r2SCAN gives YCoGe3 (space group Cmmm) (remark: metallic, and in good metals electrons carry most of the heat) a K/G of 1.76, a P-wave velocity VP of 5.33 km/s, a vt of 3.03 km/s, a Debye sound velocity vD of 3.37 km/s, a Debye temperature TD of 384 K and a minimum phonon thermal conductivity of 0.93 W/(m K). r²SCAN+rVV10 predicts that tetragonal CaY4Te5 (space group No. 87) (remark: metallic, and in good metals electrons carry most of the heat) has a K/G of 2.17, a P-wave velocity VP of 4.17 km/s, a vt of 2.23 km/s, a Debye sound velocity vD of 2.49 km/s, a Debye temperature TD of 240 K and a minimum phonon thermal conductivity of 0.50 W/(m K). r²SCAN+rVV10 gives monoclinic BiSb7Te12 (space group No. 12) a K/G of 1.55, a P-wave velocity VP of 2.97 km/s, a vt of 1.75 km/s, a Debye sound velocity vD of 1.94 km/s, a Debye temperature TD of 180 K and a minimum phonon thermal conductivity of 0.35 W/(m K). r²SCAN+rVV10 gives Li2Pt(OH)6 (space group P-3) a K/G of 1.58, a P-wave velocity VP of 4.48 km/s, a vt of 2.62 km/s, a Debye sound velocity vD of 2.91 km/s, a Debye temperature TD of 447 K and a minimum phonon thermal conductivity of 1.4 W/(m K).